Compound  Symmetry  Method  Powder SHG coefficient [pm/V]  Maximum SHG coefficient d for parallel pump and harmonic polarizations [pm/V]  Miller's ratio [pm/V]
Bi₂CrO₆  No. 41  r2SCAN  6.56  10.7  0.042
AgZn₂InTe₄  No. 121  r2SCAN  78.7  108  0.173
aluminium phosphate (AlPO₄)  No. 186  r2SCAN  0.13  0.22  0.152
HfZrSeS₅  No. 6  r2SCAN  42.0  97.7  0.163